Simulation summary

Calculations on calcium chromium oxide (Ca2Cr3O8) in #2 with r²SCAN+U yield a vibrational free energy (50 K) of 72 meV/atom, a vibrational free energy (100 K) of 71 meV/atom, a vibrational free energy (200 K) of 65 meV/atom, a vibrational free energy (298 K) of 51 meV/atom, a vibrational free energy (600 K) of -24 meV/atom and a vibrational free energy (1000 K) of -179 meV/atom.
With r2SCAN, we obtain for D1a MoNi4 a vibrational free energy (50 K) of 37 meV/atom, a vibrational free energy (100 K) of 35 meV/atom, a vibrational free energy (200 K) of 22 meV/atom, a vibrational free energy (298 K) of -2 meV/atom, a vibrational free energy (600 K) of -117 meV/atom and a vibrational free energy (1000 K) of -329 meV/atom.
Calculations on intermetallic FePd5 in #65 with r2SCAN yield a vibrational free energy (50 K) of 27 meV/atom, a vibrational free energy (100 K) of 23 meV/atom, a vibrational free energy (200 K) of 3 meV/atom, a vibrational free energy (298 K) of -29 meV/atom, a vibrational free energy (600 K) of -169 meV/atom and a vibrational free energy (1000 K) of -415 meV/atom.
With r²SCAN+rVV10, we obtain for MgBeTe2 in I-42d a vibrational free energy (50 K) of 39 meV/atom, a vibrational free energy (100 K) of 35 meV/atom, a vibrational free energy (200 K) of 16 meV/atom, a vibrational free energy (298 K) of -13 meV/atom, a vibrational free energy (600 K) of -142 meV/atom and a vibrational free energy (1000 K) of -371 meV/atom.